Formula	Space group	Case	Method	Remark	Energy of formation [eV/atom]	measured
CdHgC2N4	P-3m1	SL with (m, n) = (3, 3)	DFT-PBEsol	-	0.28	-
Y3In5O12	Ia-3d	-	DFT-HSE06	-	-2.31	-
La12Ge6C	R-3	-	DFT-r2SCAN	-	-0.69	-
MoCr2Si6	C222	-	DFT-r2SCAN	-	-0.29	-
La4AuZn3	P4/mmm	-	DFT-r2SCAN	-	-0.46	-
EuAl2Cl8	P2/c	-	r2SCAN+rVV10	-	-2.13	-
alpha-CdIn2Se4	-	-	DFT-PBEsol	-	-0.53	-
La4Rh3Au	Pmm2	-	DFT-r2SCAN	-	-0.80	-
SrBe2AsP	I4mm	-	DFT-r2SCAN	-	-0.78	-
MgMn2Au9	P4/mmm	-	DFT-r2SCAN	-	-0.26	-
AgCu4NiAl2	Pm	-	SCAN	doubtful: it includes the strain energy of another functional's geometry	-0.22	-
TiNb2Si2C5	P3m1	-	DFT (LDA)	doubtful: it includes the strain energy of another functional's geometry	0.05	-
PrPoCl	P4/nmm	-	r2SCAN+rVV10	-	-2.06	-
CaMnAs	P4/nmm	-	DFT (LDA)	doubtful: it includes the strain energy of another functional's geometry	-0.57	-
Ba2Ti5O9	P4/mmm	-	DFT-PBEsol	-	-2.99	-
Mn6NiPt	P4/mmm	-	DFT-r2SCAN	-	-0.30	-
Sc3OsZn2	Cmmm	-	DFT-r2SCAN	-	-0.48	-
ScWB2	Amm2	-	DFT-r2SCAN	-	-0.58	-
Mg5Sn3Se8	R-3m	-	PET-OMat-S (machine-learned potential)	-	-0.88	-
Gd4SiCl6	Pbam	-	r2SCAN+rVV10	-	-2.15	-
Ba3Sc2F12	P4/mbm	-	DFT-r2SCAN	-	-4.28	-
TeCl4	C2/c	-	DFT-r2SCAN	-	-0.73	formation enthalpy -326.4 kJ/mol (298 K)
Mg2CoSn2	P21/m	-	DFT-r2SCAN	-	-0.05	-
CsLiCdSe2	Cm	-	PET-MAD-S 1.6 (machine-learned potential)	-	-1.23	-
Li2CuAsS4	Pc	-	PET-MAD-S 1.6 (machine-learned potential)	-	-0.76	-
Ti4RuOs3	Im-3m	-	DFT-r2SCAN	-	-0.81	-
In3TeS2	C2/m	-	PBEsol+D3(BJ)	-	-0.49	-
Hg3As2Br2	P-1	-	r2SCAN+rVV10	-	-0.28	-
BaCeS3	Pnma	-	r2SCAN+rVV10	-	-2.23	-
Cu3(TeO3)2Br2	C2/m	-	r2SCAN+U+rVV10	-	-0.90	-
Zr2Si	I4/mcm	-	DFT-HSE06	doubtful: it includes the strain energy of another functional's geometry	-0.87	formation enthalpy -210 kJ/mol (298 K)
AuAlTe2	P42/m	-	r2SCAN+rVV10	-	-0.28	-